Computed values

[CHGNet 0.3.0 (machine-learned potential)] β-PbO2 (P42/mnm), +1% biaxial strain in the (001) plane: strain energy E_s = 1.345 meV per atom, mean in-plane stress (negative in compression) = 1.221 GPa
[r²SCAN] GaCo2Nb2 (Immm): C_abs/V of a small sphere in water (400–700 nm) = 11 μm²/μm³, C_abs/V of a small sphere in water (700–1350 nm) = 4.5 μm²/μm³
[r²SCAN] FeWV14 (Cmmm): principal EFG component V_zz at the W site = 11.4 ×10²¹ V/m², EFG asymmetry parameter η at the W site = 0.22, principal EFG component V_zz at the Fe site = 0.57 ×10²¹ V/m², EFG asymmetry parameter η at the Fe site = 0.60
[PBEsol+DMFT] CoPt2Mo (Cmcm): highest long-lived on-site d-electron moment in the paramagnetic (PM) phase = 0.541 μB, largest instantaneous d-shell moment m_inst = 1.791 μB, quasiparticle mass enhancement 1/Z = 1.469
[r²SCAN] GaLaGe2 (P4/mmm): L* (CIELAB colour) = 88, a* (CIELAB colour) = 1, colour coordinate b* = 5, chroma C* = 5
[PBEsol] PbLi2GeS3Se (Cm): orientationally averaged effective hole mass (harmonic average) = 0.696 m_0
[r2SCAN, initial state alone] InGa2P3 (Cc), element: P: mean P 2p3/2 core-electron binding energy (CEBE) neglecting final-state effects = 127.43 eV, site-to-site spread (max − min) of P 2p3/2 binding energies in the initial-state approximation = 0.15 eV
[r²SCAN] TiSi2 contact to Ga2AsP(001): interfacial energy per unit area (γ_int) = 1.10 J/m^2
[r2SCAN+U] CaCuC2O6 (P-1): mean atomic spin moment of copper including its induced spin density = 1 μB
[r²SCAN] AlPt9Ta2 (P4/mmm): average net Bader charge per Ta atom = 1.85 e, average net Bader charge per Pt atom = -0.64 e, average net Bader charge per Al atom = 2.03 e
[r2SCAN+rVV10 with HSE06 band edges] Ba3As14 (P21/c), Ge_As, site 4e at 0.29 0.5 0.19, in the growth that favours it most (remark: further charges may be stable): formation energy at the VBM for charge state +1 = 0.58 eV, formation energy at the VBM for charge state -1 = 1.39 eV
[r²SCAN] amorphous TiO2, La on Ti's site, mean over sites, Fermi level at the valence band's top, against double hcp La and ω-Ti (remark: the same calculation in HSE06 failed its lab check; a learned potential made the glass): formation energy of the 0 charge state = 1.75 eV, formation energy of the -1 charge state = 2.14 eV